DFT results

Compound & Space group & Method & Heat capacity at constant pressure at 300 K by r2SCAN [J/(mol K)] \\
\hline
FeAl2N3 & I-4m2 & r2SCAN, quasi-harmonic to first order, at constant pressure, with the electrons' part, if any & 97.8 \\